Simulation summary

When YTiSe (P4/nmm) is calculated with LDA, the net magnetic moment is 0.35 μB/formula unit.

We ran r²SCAN on FeZnGa$_{2}$ (P4$_{2}$/mnm) and found that its net magnetic moment is 0.00 μB/formula unit.